## MgLi2SiTe4 (space group I-4, no. 82)
derived from HSE06+D3, and from the study of doping limits (r²SCAN, against HSE06's band edges) results
energy difference between the n-type and p-type doping limits: 0.62 eV